{"compound": "Ba₂SrAg₁₂", "space_group": "Fmmm, No. 69", "method": "MACE-MPA-0 (machine-learned potential)", "cell volume [Å³]": 1528, "number of formula units Z": 4, "volume per atom [Å³]": 25.46}
{"compound": "ZnBe₂N₂", "space_group": "P6₃mc, No. 186", "method": "r2SCANh", "cell volume [Å³]": 81.30, "number of formula units Z": 2}
{"compound": "Ca2CoVO5", "space_group": "Ima2", "method": "r2SCAN+U", "cell volume [Å³]": 439.2, "number of atoms in the cell": 36}
{"compound": "Y₁₂ScMg₄₅", "space_group": "R3m, No. 160", "method": "r²SCAN", "cell volume (hexagonal axes) [Å³]": 4336, "number of atoms in the cell": 174, "volume per atom [Å³]": 24.92}
{"compound": "Ni₃As", "space_group": "I-4, No. 82", "method": "PBEsol", "cell volume [Å³]": 369.6, "number of formula units Z": 8}
{"compound": "C₇H₈S", "space_group": "P2₁, No. 4", "method": "PET-OMAD-S+D3(BJ) (machine-learned potential)", "remark": "doubtful: it relaxed to a cell whose proportions differ from the given one's by over 8%", "cell volume (Z = 2) [Å³]": 308.2}
{"compound": "HfIrRhSn", "space_group": "I-4m2, No. 119", "method": "PET-OMAD-S (machine-learned potential)", "cell volume [Å³]": 132.3, "number of formula units Z": 2, "volume per atom [Å³]": 16.54}
{"compound": "Pt₃Pd", "space_group": "I4/mmm, No. 139", "method": "HSE06", "cell volume [Å³]": 120.2, "number of atoms in the cell": 8, "volume per atom [Å³]": 15.02}
{"compound": "Ca₂Sc₂O₅", "space_group": "Pnma, No. 62", "method": "r²SCAN", "cell volume [Å³]": 488.9, "number of atoms in the cell": 36}
{"compound": "CaZrPt₂Al", "space_group": "I-4m2, No. 119", "method": "r²SCAN", "cell volume [Å³]": 208.4, "number of atoms in the cell": 10}
{"compound": "V₂Pt₃Zn", "space_group": "P4/mmm, No. 123", "method": "PET-OMAD-S (machine-learned potential)", "cell volume (Z = 1) [Å³]": 83.01, "volume per atom [Å³]": 13.83}
{"compound": "ZrWN₂", "space_group": "P-6, No. 174", "method": "PBEsol", "cell volume (12 atoms) [Å³]": 138.3}
{"compound": "Na5InO4", "space_group": "Pmmn", "method": "r²SCAN", "cell volume (Z = 2) [Å³]": 304.2, "volume per atom [Å³]": 15.21}
{"compound": "SnGeS₂Se₂", "space_group": "P222, No. 16", "method": "rVV10", "cell volume [Å³]": 351.6, "number of formula units Z": 2, "volume per atom [Å³]": 29.30}
{"compound": "BiIF₂", "space_group": "P3m1, No. 156", "method": "r2SCAN+rVV10", "cell volume [Å³]": 92.32, "number of formula units Z": 1, "volume per atom [Å³]": 23.08}
{"compound": "V₃Si₄Ge₂", "space_group": "C2, No. 5", "method": "PBEsol", "cell volume (Z = 2) [Å³]": 236.3}